DFT results

We ran r2SCAN+rVV10 on orthorhombic C₈H₈Cl₂N₄Zn (Ccce) and found that its exfoliation energy without layer relaxation is 24.8 meV/Å^2, its interlayer d-spacing of the bulk is 5.23 angstrom and its distance of closest approach between atoms of different layers is 2.31 angstrom.
When monoclinic PaMgLi₂Te₄ (P2/m) is calculated with HSE06 hybrid DFT, the calculated direct gap Eg^dir is 1.58 eV.
When triclinic C₁₁H₁₈Cl₂N₄OZn (P-1) is calculated with r2SCAN+rVV10, the n-type DOS effective mass is 6.4 m_e, the effective density of states in the conduction band at 300 K is 4.1e+20 per cm³, the energy difference between the first and second conduction bands is 0.01 eV, the effective mass (holes) is 18 m_e, the density-of-states mass md* for holes is 10 m_e and the NV (300 K) is 7.9e+20 per cm³.
We ran HSE06 hybrid DFT on hexagonal GaV₄C₂As (P-6m2) and found that its electronic DOS in a window of about ±0.2 eV centered on the Fermi energy is 0.377 states/eV per atom, its Voigt–Reuss–Hill shear modulus is 133.8 GPa, its Young's modulus (Voigt–Reuss–Hill average) is 330.5 GPa, its elastic stiffness c11 is 351.2 GPa, its elastic stiffness c12 is 94.85 GPa and its elastic stiffness c13 is 160.4 GPa.
We ran HSE06 hybrid DFT on orthorhombic UAg₃Cl₈ (C222) and found that its calculated bandgap energy is 2.42 eV.
We ran r2SCAN+rVV10 on trigonal Bi₂KCs₂Cl₉ (P321) and found that its electron band mass is 0.90 m_e.
When holes in Cu2ZnSiTeSe3 (Cm) is calculated with HSE06+SOC, the Seebeck coefficient S at T = 600 K and doping concentration 1e+18 cm⁻³ is 572 μV K⁻¹, the Seebeck coefficient S at T = 600 K and doping concentration 1e+19 cm⁻³ is 378 μV K⁻¹, the Seebeck coefficient S at T = 600 K and doping concentration 1e+20 cm⁻³ is 211 μV K⁻¹ and the Seebeck coefficient S at T = 600 K and doping concentration 1e+21 cm⁻³ is 110 μV K⁻¹.
When phase III anhydrous sodium sulfate is calculated with r2SCAN meta-GGA, the avg. on-site spring constant k of Na is 51 N/m, the avg. on-site spring constant k of S is 1263 N/m and the avg. on-site spring constant k of O is 360 N/m.
We ran r2SCAN meta-GGA on Sc2HfN (Immm) and found that its electronic DOS in a window of about ±0.2 eV centered on the Fermi energy is 0.736 states/eV per atom and its mean magnitude of the group velocity on the Fermi surface is 2.820 10⁵ m/s.
When Pd2AgAs (Cmcm) is calculated with r2SCAN meta-GGA, the imaginary part of the dielectric constant due to interband transitions at 0.5 eV is 64, the imaginary part of the dielectric constant due to interband transitions at 0.75 eV is 51, the imaginary part of the dielectric constant due to interband transitions at 1 eV is 36, the imaginary part of the dielectric constant due to interband transitions at 1.25 eV is 26, the imaginary part of the dielectric constant due to interband transitions at 1.5 eV is 21 and the imaginary part of the dielectric constant due to interband transitions at 2 eV is 17.
We ran r2SCAN meta-GGA on orthorhombic ordered ZnGa₀.₈Al₀.₂ (Pmmn) and found that its Zn 3d partial density of states at the Fermi level per eV per Zn atom is 0.012, its Ga 4s partial density of states at the Fermi level per eV per Ga atom is 0.11, its Ga 4p partial density of states at the Fermi level per eV per Ga atom is 0.29 and its Al 3p partial density of states at the Fermi level per eV per Al atom is 0.25.
When trigonal Sn₂ReS₂Se₄ (P3m1) is calculated with HSE06 hybrid DFT, the electronic DOS in a window of about ±0.2 eV centered on the Fermi energy is 0.260 states/eV per atom.
When BaAu2GeSe2S2 (C2) is calculated with r2SCAN+SOC (remark: The undoped crystal's own electrons and holes change the coefficient by 10 μV/K or more up to 10¹⁸ per cm³ at 900 K, and the second set's often at heavier doping and lower temperature too. Those values hang on the gap, and on giving electrons and holes the same relaxation time. r2SCAN usually makes a gap too narrow. HSE06 gives these bands a gap of 1.38 eV), the conductivity-to-relaxation-time ratio (undoped, most conductive direction, 600 K) is 0.00061 ×10¹⁸ per Ω m s, the conductivity-to-relaxation-time ratio (undoped, most conductive direction, 900 K) is 0.022 ×10¹⁸ per Ω m s, the undoped σ/τ along the second-best conducting axis at 600 K is 0.00052 ×10¹⁸ per Ω m s, the undoped σ/τ along the second-best conducting axis at 900 K is 0.019 ×10¹⁸ per Ω m s, the smallest principal value of intrinsic σ/τ at 600 K is 0.00040 ×10¹⁸ per Ω m s and the smallest principal value of intrinsic σ/τ at 900 K is 0.015 ×10¹⁸ per Ω m s.
We ran r2SCAN+rVV10 on orthorhombic CuCeBaTeS₂ (Cmcm) and found that its electron effective mass along a is 0.44 m_e, its conduction-band effective mass along c is 1.1 m_e and its electron effective mass along b is 1.7 m_e.
When monoclinic GaMoTi₃ (C2/m) is calculated with r2SCAN meta-GGA, the number of 4p electrons per gallium atom in filled states is 2.6 and the occupied Ga 4p band center relative to the Fermi level is -2.59 eV.
When holes in tetragonal silver hexafluorotantalate (AgTaF₆) (P4₂/mcm) is calculated with HSE06+SOC (remark: The holes are so heavy that they may hop rather than move in bands, which the calculation assumes), the peak relaxation-time-normalized power factor at 300 K is 11 ×10¹⁰ W/(m K² s), the peak relaxation-time-normalized power factor at 600 K is 8.9 ×10¹⁰ W/(m K² s) and the peak relaxation-time-normalized power factor at 900 K is 7.1 ×10¹⁰ W/(m K² s).
We ran r2SCAN meta-GGA on tetragonal Ir₂MoTa (I-4m2) (using the TaFeIr₂ cell parameters) and found that its lowest zone-centre optic mode frequency (negative when imaginary) is 123.4 cm^-1.
When SrAu2Zn3 (C2/m) is calculated with r2SCAN meta-GGA, the D(EF) is 0.30 per eV per atom.
We ran r2SCAN meta-GGA on Ba2InTaO6 (Fm-3m) and found that its vib. free energy (50 K) is 53 meV atom⁻¹, its vib. free energy (100 K) is 51 meV atom⁻¹, its vib. free energy (200 K) is 38 meV atom⁻¹, its vib. free energy (298 K) is 16 meV atom⁻¹, its vib. free energy (600 K) is -89 meV atom⁻¹ and its vib. free energy (1000 K) is -285 meV atom⁻¹.
When orthorhombic ordered CsCo₂Se₁.₅S₀.₅ (Amm2) is calculated with SevenNet-l3i5 (machine-learned potential), the lowest zone-centre optic mode frequency (negative when imaginary) is 36.55 cm^-1.
We ran r2SCAN meta-GGA on orthorhombic Ru₂LaSiC (Cmcm) and found that its occupied Si 3p band center relative to the Fermi level is -3.34 eV, its number of 2p electrons per carbon atom in filled states is 3.0 and its occupied C 2p band center relative to the Fermi level is -4.02 eV.
We ran r2SCAN meta-GGA on YSbS (I4/mmm) and found that its abs. cross section per particle volume (small sphere in water, 400–700 nm) is 20 μm²/μm³ and its abs. cross section per particle volume (small sphere in water, 700–1350 nm) is 6.0 μm²/μm³.
When tetragonal Ni₂SrSi₂ (I4/mmm) (-2.4% biaxial strain parallel to (001)) is calculated with r2SCAN meta-GGA, the volume is 16.5 Å^3/atom.
We ran r2SCAN+rVV10 with HSE06 band edges on ZrS2 on HfSe2 and found that its CBO (ZrS₂ − HfSe₂) is -0.246 eV.